First-principles data

Within N12, PdAgZn2 [Fm-3m] is found to have a second-order elastic constant C44 of 68.29 GPa and a Poisson's ratio (Voigt–Reuss–Hill average) of 0.398. Al2SnSe [I-42d] was studied in SevenNet-0 (machine-learned potential), where its second-order elastic constant C44 equals 15.02 GPa, its Poisson's ratio (Voigt–Reuss–Hill average) equals 0.372, its isotropic aggregate VP equals 3.950 km s⁻¹, its speed of sound (shear waves, polycrystal) equals 1.784 km s⁻¹ and its θD^el equals 201.6 K.